DFT results

Formula & Space group & Case & Functional & Remark & Result \\
\hline
rhombohedral Mg2Cr3VS8 & R-3m & - & r²SCAN & - & magnetic moment 0.79 μB per atom \\
orthorhombic Y6Ru5Au & Immm & - & r²SCAN & metallic, and in good metals electrons carry most of the heat & bulk over shear modulus 2.39; longitudinal sound speed 4.58 km/s; transverse sound speed 2.37 km/s; mean sound speed 2.66 km/s; Debye temperature 291 K; minimum lattice thermal conductivity 0.70 W/(m K) \\
monoclinic Bi2(SeO3)2(SeO4) & C2/c & hole self-trapping & r²SCAN & - & trapping energy 0.77 eV; level above valence band 1.86 eV; distortion energy 1.09 eV; hopping barrier 0.27 eV \\
non-crystalline Si–La–Sr–O (23.7 at.% Si, 8.6 at.% La, 3.6 at.% Sr and 64 at.% O) & - & - & r2SCAN+rVV10 & a learned potential made the glass & density 3.670 g/cm³; Young's modulus 69.055 GPa; mean coordination of the cations 4.963; mean bond length 2.045 Å; formation energy -3.224 eV/atom \\
Hf5Ga2C3 & R-3m & -0.8% biaxial strain in the (10-10) plane & MACE-MPA-0 (machine-learned potential) & - & energy relative to the unstrained cell 1.779 meV/atom; mean in-plane stress, positive in tension -2.321 GPa \\
non-crystalline Hf–Al–Sr–O (19.6 at.% Hf, 13.3 at.% Al, 4.1 at.% Sr and 63.1 at.% O) & - & - & r2SCAN+rVV10 & a learned potential made the glass & density 6.909 g/cm³; Young's modulus 123.595 GPa; mean coordination of the cations 5.753; mean bond length 2.094 Å; formation energy -3.530 eV/atom \\
NaCl(100) [Fm-3m] grown on Sm2O2Te(101) [I4/mmm], coincidence cell 3 & - & - & r2SCAN+rVV10 & - & work of separation 0.638 J/m²; shortest distance across 2.31 Å; interface dipole 0.842 eV \\
tetragonal BaPdPtGa2 & I-4m2 & - & r²SCAN & - & states at the Fermi level 0.45 per eV per atom \\
hexagonal TmAl3C3 & P63/mmc & missing Al atom (V_Al), site 4f at 1/3 2/3 0.63, in the growth that favours it most & r2SCAN with HSE06 band edges & - & formation energy with Fermi level in mid gap 4.16 eV \\
Fe2Zn & Cmcm & - & r²SCAN & - & width of hyperbolic range 0.00 eV; mean interband ε2 from 800 to 2500 nm 25 \\
orthorhombic Au8Zn3Ga2 & Cmmm & - & r²SCAN & - & mean Bader charge (Au) -0.43 e; mean Bader charge (Zn) 0.65 e; mean Bader charge (Ga) 0.76 e \\
chalcopyrite LiGaTe2 & I-42d & - & r2SCAN0 & - & formation energy -0.83 eV per atom \\
trigonal Rb2SnAs2Se6 & P-3 & (10-10) surface & r2SCAN+rVV10 & a learned potential puts a cut that couldn't be used 0.13 J/m² lower & surface semilocal ionisation energy 6.23 eV; surface semilocal electron affinity 5.38 eV \\
non-crystalline HfSiO4 & - & Ce incorporated on the Hf site (Ce_Hf) & HSE & this method missed its lab check; a learned potential made the glass & standard deviation over sites of the vertical level above valence band (charge +1 to 0) 0.19 eV; standard deviation over sites of the vertical level above valence band (charge 0 to -1) 0.16 eV; standard deviation over sites of the vertical level above valence band (charge -1 to 0) 0.21 eV \\
cubic CoRhGa2 & Fm-3m & - & r2SCAN with spin–orbit coupling & - & magnetic anisotropy constant -0.53 MJ/m³; magnetic anisotropy energy -0.17 meV per magnetic atom \\
monoclinic AgPbPuO5 & C2/c & - & r²SCAN & - & electron effective mass 5.70 electron masses \\
tetragonal Ca2NiRhSi2 & P-4m2 & - & r²SCAN & - & electrons per atom (filled shells, Ni 3d) 8.9; band centre from the Fermi level (filled shells, Ni 3d) -2.45 eV; electrons per atom (filled shells, Rh 4d) 8.5; band centre from the Fermi level (filled shells, Rh 4d) -3.42 eV; electrons per atom (filled shells, Si 3p) 3.4; band centre from the Fermi level (filled shells, Si 3p) -3.10 eV \\
monoclinic V2O5 & C2/m & O interstitial (O_i) & r2SCAN+rVV10 with HSE06 band edges & further charges may be stable & zero phonon line (hole capture at charge 0) 1.73 eV \\
Sr2CaUP4 & P2/m & - & r2SCAN+rVV10 & - & energy above hull 86 meV/atom; cohesive energy 4.51 eV/atom; density 4.70 g/cm³; formation energy with spin-orbit coupling -1.249 eV/atom \\
tetragonal K2CaMgP2 & P-4m2 & - & HSE & - & volume 28.0 Å³ per atom \\
KSr2UO5 & Immm & - & r2SCAN+U shifted to the HSE06 gap & - & refractive index at long wavelengths 1.85; electronic permittivity 3.41; refractive index at 589 nm 1.88; birefringence at long wavelengths 0.075; birefringence at 589 nm 0.081; Abbe number 34 \\
tetragonal RuCo2Cu & I-4m2 & - & GGA-PBEsol & doubtful: a reported test of magnetic order or of stability may not show what is said of it & magnetic moment 0.09 μB per atom \\
tetragonal Gd2Si2O7 & P41212 & at 600 K & r²SCAN & - & lattice thermal conductivity (a) 2.4 W/(m K); lattice thermal conductivity (b) 2.4 W/(m K); lattice thermal conductivity (c) 2.6 W/(m K) \\
tetragonal ordered SrPd2Ga1.5Al0.5 & P-4m2 & neutral missing Sr atom (V_Sr), 40-atom cell & HSE & - & density of states within about 0.4 eV of the Fermi level 0.417 states/eV per atom \\